Calculated properties

r²SCAN+rVV10 gives BiCrS₃ (space group P2₁/m, monoclinic) a conduction-band effective mass of 1.00 m_0.

optB88-vdW predicts that silicon(IV) oxide (space group C222₁, orthorhombic) (applied [100]–[010] shear of +3.6%) has an E(ε) − E(0) of 0.953 meV/atom and a shearing stress of 0.537 GPa.

r2SCAN predicts that La3Pt4Cd4 (space group Immm) has a volume of 23.2 A^3/atom.

r2SCAN predicts that Ca2Ga2Al5 (space group P4/mmm) has an electric field gradient V_zz at Ga of -1.57 ×10²¹ V/m², a gallium electric field gradient (EFG) asymmetry parameter of 0.00, an absolute value of the nuclear quadrupole coupling constant of gallium of 6.49 MHz and a highest-frequency Ga NQR line of 3.24 MHz.

HSE06 on a learned potential's paths predicts that Cu vacancy hopping in CdCu₂Se₃SiTe (space group Cm, monoclinic) (ion charge: 1, path: the easiest) has a migration barrier of 0.79 eV.

r2SCAN predicts that In₃Mg₃Pt₂Rh (space group P6̄2m, hexagonal) has a bare conduction-electron plasma energy E_p of 4.81 eV, an unscreened plasma energy (minimum over polarisation directions) of 4.10 eV, a lowest-energy plasmon of 12.82 eV, a localized surface plasmon resonance quality factor −ε_1/ε_2 at 633 nm of 0.90, a solar absorptance of an opaque sample of 31 % and a T_vis of a 10 nm film of 30 %.

r2SCAN gives a (010)-oriented film of GaNi₂P (around 8 Å in thickness, indices relative to the ordered structure's axes, outermost P exchanged for Sb) an electronic density of states near the Fermi level (within about 0.2 eV) of 0.394 states/eV per atom.

r²SCAN+rVV10 with HSE06 band edges gives a Se vacancy in Ba₂BiInSe₅ (space group Cmc2₁, orthorhombic) (Wyckoff position 4a (0, 0.5, 0.91)) (remark: further charges may be stable) a zero-phonon line (ZPL) for hole capture at q = +1 of 1.09 eV and a classical hole capture barrier (q = +1) of 0.00 eV.

r2SCAN gives In(IO3)3 (space group P63) an electron effective mass m_n* (density of states) of 1.3 m_0, an effective conduction band density of states (300 K) of 3.6e+19 per cm³, an energy of the next conduction band above the lowest one of 0.09 eV, a hole eff. mass of 13 m_0, a DOS effective mass m*_DOS (holes) of 16 m_0 and an effective density of states in the valence band at 300 K of 1.6e+21 per cm³.

HSE06 + SOC gives valence-band holes in AsS₂ (space group C2, monoclinic) a thermopower at 900 K for a doping level of 1e+18 cm⁻³ of 705 μV K⁻¹, a thermopower at 900 K for a doping level of 1e+19 cm⁻³ of 507 μV K⁻¹, a thermopower at 900 K for a doping level of 1e+20 cm⁻³ of 312 μV K⁻¹ and a thermopower at 900 K for a doping level of 1e+21 cm⁻³ of 134 μV K⁻¹.

r²SCAN+rVV10 predicts that PdSe₃Te₄Y₈ (space group R3̄m, rhombohedral) has a worst-axis ρ_0λ of 41.8 ×10⁻¹⁶ Ω m².

r²SCAN+U gives NbNiO₆Rh (space group P4₂nm, tetragonal) an effective mass of conduction electrons within the a–b plane of 2.5 m_0.

r²SCAN+rVV10 predicts that cubic Ca(100)/cubic SrO(100) has a shortest interatomic distance across the interface of 2.43 Å and a potential step due to the interface dipole of 2.82 eV.

r²SCAN+rVV10 with HSE06 band edges predicts that a Zn vacancy in In₂S₂Se₂Zn (space group P1, triclinic) (remark: further charges may be stable) has a no. of unpaired electrons for defect charge +2 of 0.00, a no. of unpaired electrons for defect charge 0 of 0.00, a no. of unpaired electrons for defect charge -1 of 1 and a no. of unpaired electrons for defect charge -2 of 0.00.

r²SCAN+rVV10 predicts that glassy titanium bismuth oxide (Ti₀.₉Bi₀.₁O₁.₉₅) (remark: a learned potential made the glass; this method failed its lab check; its conductivities tend to be low) has an Allen–Feldman thermal conductivity κ_AF at T = 100 K of 0.480 W/(m K), an Allen–Feldman thermal conductivity κ_AF at T = 150 K of 0.717 W/(m K), an Allen–Feldman thermal conductivity κ_AF at T = 200 K of 0.891 W/(m K), an Allen–Feldman thermal conductivity κ_AF at T = 250 K of 1.01 W/(m K), an Allen–Feldman thermal conductivity κ_AF at T = 400 K of 1.21 W/(m K) and an Allen–Feldman thermal conductivity κ_AF at T = 500 K of 1.28 W/(m K).

HSE06 gives the (0001) surface of Sr3V2O8 (space group R-3m) (ending in Sr over 3 O, from the bulk band edges) a surface electron affinity (EA) of 0.08 eV.